SrIr2O6 [P-31m] by r2SCAN meta-GGA (remark: doubtful) => mean Ir–neighbor distance (6 nearest neighbors) 1.967 Å